CdI2-type VCl2
functional: r2SCANh
theoretical Eg^dir: 3.88 eV